DFT results

r2SCAN+rVV10 gives Hg4Te3Se [Pmn21] a minimum Hg–Se interatomic distance of 2.67 Å and a minimum Hg–Te interatomic distance of 2.81 Å.
r2SCAN gives tetragonal HfIr<sub>2</sub>LaZn [No. 119] a smallest iridium–iridium separation d<sub>min</sub> of 2.64 Å, a minimum Hf–Ir interatomic distance of 2.65 Å, a minimum Ir–Zn interatomic distance of 2.65 Å and a minimum La–Ir interatomic distance of 3.20 Å.
r2SCAN+rVV10 gives triclinic C<sub>14</sub>H<sub>10</sub>FNOS [No. 2] a minimum C–H interatomic distance of 1.08 Å, a minimum C–N interatomic distance of 1.30 Å, a minimum C–O interatomic distance of 1.35 Å, a minimum C–F interatomic distance of 1.36 Å, a smallest carbon–carbon separation d<sub>min</sub> of 1.38 Å and a minimum C–S interatomic distance of 1.72 Å.
r2SCAN+U gives trigonal CoO<sub>6</sub>PdTe [No. 163] a minimum Te–O interatomic distance of 1.94 Å, a minimum Pd–O interatomic distance of 1.99 Å and a minimum Co–O interatomic distance of 2.13 Å.
r2SCAN predicts that tetragonal Ag<sub>4</sub>GaInLi<sub>2</sub> [No. 123] has a minimum Ag–Ga interatomic distance of 2.72 Å, a minimum Li–Ag interatomic distance of 2.72 Å and a minimum Ag–In interatomic distance of 2.87 Å.
r2SCAN+rVV10 predicts that monoclinic Gd<sub>4</sub>Po<sub>3</sub>S<sub>4</sub> [No. 12] has a minimum Gd–S interatomic distance of 2.71 Å, a smallest polonium–polonium separation d<sub>min</sub> of 3.00 Å and a minimum Gd–Po interatomic distance of 3.19 Å.
r2SCAN predicts that ScHfNi4 [F-43m] has a smallest nickel–nickel separation d<sub>min</sub> of 2.42 Å, a minimum Hf–Ni interatomic distance of 2.84 Å and a minimum Sc–Ni interatomic distance of 2.84 Å.
r2SCAN predicts that cubic FeIrSnTi [No. 216] has a minimum Fe–Sn interatomic distance of 2.70 Å, a minimum Ti–Fe interatomic distance of 2.70 Å and a minimum Ti–Ir interatomic distance of 2.70 Å.
r2SCAN predicts that cubic GaRhRuZr [No. 216] has a minimum Ru–Ga interatomic distance of 2.71 Å, a minimum Zr–Rh interatomic distance of 2.71 Å and a minimum Zr–Ru interatomic distance of 2.71 Å.
r2SCAN predicts that monoclinic Ga<sub>10</sub>O<sub>20</sub>PtSr<sub>3</sub> [No. 12] has a minimum Ga–O interatomic distance of 1.81 Å, a minimum Pt–O interatomic distance of 2.00 Å and a minimum Sr–O interatomic distance of 2.45 Å.
r2SCAN+rVV10 gives hexagonal H<sub>3</sub>Nb<sub>4</sub>S<sub>6</sub>Se<sub>2</sub> [No. 187] a minimum Nb–H interatomic distance of 1.94 Å, a minimum Nb–S interatomic distance of 2.48 Å and a minimum H–Se interatomic distance of 2.59 Å.
r2SCAN+rVV10 gives rhombohedral As<sub>3</sub>Ba<sub>8</sub>I<sub>4</sub>N [No. 166] a minimum Ba–N interatomic distance of 2.94 Å, a minimum Ba–As interatomic distance of 3.19 Å and a minimum Ba–I interatomic distance of 3.62 Å.
r2SCAN gives hexagonal InK<sub>6</sub>O<sub>4</sub> [No. 186] a minimum In–O interatomic distance of 2.10 Å and a minimum K–O interatomic distance of 2.69 Å.
r2SCAN gives orthorhombic BaNi<sub>2</sub>Si<sub>2</sub> [No. 63] a minimum Ni–Si interatomic distance of 2.24 Å and a minimum Ba–Ni interatomic distance of 3.34 Å.
r2SCAN+rVV10 predicts that monoclinic Bi<sub>2</sub>Fr<sub>2</sub>Pb [No. 12] has a smallest bismuth–bismuth separation d<sub>min</sub> of 3.07 Å, a minimum Pb–Bi interatomic distance of 3.12 Å, a minimum Fr–Bi interatomic distance of 3.81 Å and a minimum Fr–Pb interatomic distance of 3.89 Å.
r2SCAN+U predicts that monoclinic CaCo<sub>3</sub>CuO<sub>12</sub>Sr<sub>3</sub> [No. 6] has a minimum Co–O interatomic distance of 1.79 Å, a minimum Cu–O interatomic distance of 1.92 Å, a minimum Ca–O interatomic distance of 2.39 Å and a minimum Sr–O interatomic distance of 2.47 Å.